At the DFT-r2SCAN level, Be1 S3 Te2 Zn4 [R3m] shows a ΔEf of -0.71 eV per atom.
According to DFT-r2SCAN, Cu6 Mn1 S8 Ta1 [P-4m2] has an EFG Vzz (Mn) of 0.37 ×10²¹ V/m², an EFG asymmetry parameter η at the Mn site of 0.00, a Mn NQCC (absolute value) of 2.96 MHz, a maximum manganese nuclear quadrupole resonance (NQR) frequency of 0.887 MHz, an EFG Vzz (Ta) of -1.19 ×10²¹ V/m² and an EFG asymmetry parameter η at the Ta site of 0.00.
According to r²SCAN+rVV10, ScVMoO7 [P-1] has a crystallographic density Dx of 3.37 g/cc, an E_compound − E_competing phases of 46 meV/atom and an energy of cohesion of 6.21 eV per atom.
According to DFT-r2SCAN, Ni2 Pd1 [Pnma] has a ΔEf of 0.07 eV per atom.
At the HSE06+SOC level, hole-type charge carriers in Cd2 Hg2 Te5 Zn1 [I-4m2] shows a thermoelectric power (TEP) at 900 K with doping of 1e+18 per cubic centimetre of 234 uV/K, a thermoelectric power (TEP) at 900 K with doping of 1e+19 per cubic centimetre of 388 uV/K, a thermoelectric power (TEP) at 900 K with doping of 1e+20 per cubic centimetre of 208 uV/K and a thermoelectric power (TEP) at 900 K with doping of 1e+21 per cubic centimetre of 76 uV/K.
According to DFT-r2SCAN, Ba1 Ca1 S3 Zn1 [Cmcm] (remark: has imaginary modes) has a minimum phonon frequency (negative if imaginary) of -27 cm^-1, a maximum phonon frequency of 337 cm^-1 and a frequency of the highest longitudinal optical (LO) mode at the Γ point of 337 cm^-1.
According to r²SCAN shifted to the HSE06 gap+SOC, C8H24Cl4N2Pb [Cmc21] has an index of refraction for a-polarized light (589 nm) of 1.72, a refractive index along the b axis at 589 nm of 1.78 and an index of refraction along c at a wavelength of 589 nm of 1.77.
According to r²SCANh, Cu6Cr3RhMo4O24 [R-3] has a crystallographic density Dx of 5.95 g/cc and an E_compound − E_competing phases of 34 meV/atom.
According to r²SCAN+rVV10, Au1 K1 Se1 Te2 Zr1 [P21/m] has a Zr NQCC (absolute value) of 17.2 MHz, a maximum zirconium nuclear quadrupole resonance (NQR) frequency of 4.76 MHz, an EFG Vzz (Se) of 20.2 ×10²¹ V/m² and an EFG asymmetry parameter η at the Se site of 0.18.
At the DFT-r2SCAN level, Er3 F1 O10 Si3 [P21/c] (remark: 4f levels left out) shows a formation energy relative to the convex hull of 0.0 meV/atom and a crystallographic density Dx of 6.20 g/cc.
At the r²SCAN with spin-orbit coupling, self-consistent level, Fe1 W1 [Cmmm] shows a MCA constant K from self-consistent r2SCAN calculations of 5.33 MJ/m³ and a MCA energy per magnetic atom calculated self-consistently with r²SCAN of 0.922 meV.
According to r²SCAN with HSE06's shift, amorphous tantalum lanthanum aluminum tellurium oxide (Ta0.21La0.19Al0.07Te0.53O1.975) (remark: a learned potential made the glass) has a calculated Tauc gap of 3.899 eV and a refractive index (633 nm) of 2.045.
At the r²SCAN+rVV10 level, a cubic MgAl2O4 (111)/monoclinic Nb2O5 (100) junction shows a work of separation of 2.70 J m⁻², a minimum interfacial distance of 1.89 Å and an interfacial dipole energy of -3.79 eV.
According to r²SCAN+rVV10, Al2 Mg1 Te4 [I-42m] has a K0 of 34 GPa.
According to DFT-r2SCAN, Ir6 Y5 Zr1 [Immm] has a λ at the reflectance dip of 430 nm and a reflectance at the dip minimum of 34 %.
At the SCAN+rVV10 level, Au1 Zn2 Zr1 [Fm-3m] shows an atomic volume of 15.9 Å³ per atom.
According to DFT-r2SCAN, Hf1 La1 Nb1 O6 [P-31c] has a me* in the ab plane of 5.1 m₀ and a c-axis electron effective mass of 7.6 m₀.
At the DFT-r2SCAN level, Ir3 La3 Sb4 [I-43d] shows an unscreened free-carrier plasma energy ħω_p of 1.31 eV, a position of the lowest plasmon resonance of 14.24 eV, a solar absorptance at zero transmittance of 52 %, a fraction of daylight transmitted by a 10-nm-thick film of 35 % and an average interband ε₂ between 800 and 2500 nm of 29.
At the r²SCAN+rVV10 shifted to the HSE06 gap level, Br1 O1 Sb1 [C2/m] shows a calculated offset of the absorption onset above the band gap of 0.34 eV, a direct-transition absorption onset at α = 10 × 10⁴ cm⁻¹ of 3.61 eV, a direct contribution to the absorption coefficient at 589 nm of 0.00 per μm and a maximum theoretical PV efficiency for a 0.5-micrometer-thick absorber (direct absorption only) of 5.3 %.
At the DFT-r2SCAN level, Ag2 F2 Se1 Sr2 Te1 [P4mm] (remark: without LO-TO splitting) shows a highest-frequency Γ mode without LO–TO splitting of 275 cm^-1.
At the DFT-r2SCAN level, Co1 Cr2 Mn1 [F-43m] shows a reflectivity (450 nm) of 57 %, a reflectivity (550 nm) of 57 %, a reflectivity (633 nm) of 56 % and a reflectivity (650 nm) of 56 %.
At the r²SCAN+SOC level, hole-type charge carriers in Li2 O3 Pb1 [C2/c] shows a thermoelectric power (TEP) at 300 K with doping of 1e+18 per cubic centimetre of 795 uV/K, a thermoelectric power (TEP) at 300 K with doping of 1e+19 per cubic centimetre of 597 uV/K, a thermoelectric power (TEP) at 300 K with doping of 1e+20 per cubic centimetre of 399 uV/K and a thermoelectric power (TEP) at 300 K with doping of 1e+21 per cubic centimetre of 205 uV/K.
At the DFT-HSE06 level, Cd1 O4 Sc2 [R3m] (lattice parameters set to Sc2ZnO4 values) shows an average nearest-neighbor distance of 2.028 Å and an average distance from the Cd site to its 4 nearest neighbors of 2.118 Å.
According to DFT-r2SCAN, a (100) slab of P1 Sb2 Y3 [I4/mmm] (thickness t = 6.3 Å) (remark: doubtful: the average over energy may be far from the value at the Fermi level itself, and can even change the other way) has a density of states within about 0.2 eV of the Fermi energy of 0.400 states/eV per atom.